Task: estimate the BEEF-vdW result for MoCuNi2 (I-4m2, #119).
Answer: unit cell volume (8 atoms) 99.56 Å³ and volume per atom 12.45 Å³

Task: estimate the rVV10 result for AlB2-type TiB2 (P6/mmm).
Answer: unit cell volume 25.78 Å³ and number of atoms in the cell 3

Task: estimate the DFT-LDA result for Sr2O(CO3) (Amm2).
Answer: unit cell volume 198.4 Å³, number of atoms in the cell 14 and volume per atom 14.17 Å³

Q: What does r2SCAN meta-GGA give for Cu3Au-type HfPt3?
A: The unit cell volume is 64.32 Å³, the number of atoms in the cell is 4 and the volume per atom is 16.08 Å³.

Q: What does r²SCAN+rVV10 give for HgBr (I4/mmm)?
A: The unit cell volume is 241.3 Å³ and the number of atoms in the cell is 8.

Task: estimate the PET-OMat-S (machine-learned potential) result for AgCu2In (F-43m, #216).
Answer: unit cell volume 254.9 Å³ and number of atoms in the cell 16

Q: What does HSE06 hybrid DFT give for ordered SrS0.2Se0.8 (Immm, #71)?
A: The unit cell volume is 603.6 Å³, the number of atoms in the cell is 20 and the volume per atom is 30.18 Å³.

Task: estimate the PBE0 result for Bi4Ge3O12 (I-43d).
Answer: unit cell volume (76 atoms) 1192 Å³ and volume per atom 15.68 Å³

Task: estimate the rev-vdW-DF2 result for LaH2Br (R-3m, #166).
Answer: unit cell volume (hexagonal axes) 444.1 Å³ and number of formula units Z 6

Task: estimate the r²SCAN+rVV10 result for C14H14O2S2 (C2/c, #15).
Answer: unit cell volume (128 atoms) 1224 Å³

Task: estimate the PET-OMAD-S (machine-learned potential) result for Ni6In2N (Fm-3m, #225).
Answer: unit cell volume 422.6 Å³ and number of formula units Z 4

Task: estimate the r2SCAN meta-GGA result for Cr5GeB2 (I4/mcm, #140).
Answer: unit cell volume (Z = 4) 350.1 Å³ and volume per atom 10.94 Å³

Task: estimate the GGA-PBE result for V11MnB6C2 (P2/m, #10).
Answer: unit cell volume (Z = 1) 191.4 Å³

Task: estimate the r²SCAN+U result for Al3MoO6 (Ia-3).
Answer: unit cell volume 778.4 Å³, number of atoms in the cell 80 and volume per atom 9.730 Å³

Task: estimate the r2SCAN meta-GGA result for BaTaO3 (Pm-3m, #221).
Answer: unit cell volume 68.50 Å³ and number of atoms in the cell 5

Q: What does r2SCAN meta-GGA give for Ge3Pb8C (P3m1, #156)?
A: The unit cell volume (Z = 1) is 396.6 Å³ and the volume per atom is 33.05 Å³.